PdSe (palladium monoselenide) (P6_3mc) by vdW-DF2 -> ΔEf -0.1 eV atom⁻¹
monolayer α-In2Se3 (tetrahedral In down) on Ru(10-11) by r²SCAN+rVV10 with HSE06 band edges (remark: the sheet didn't stay whole; this method failed a lab check: a barrier's change between two contacts, against spectra) -> n-type Schottky barrier 0.35 eV, p-type Schottky barrier 1.187 eV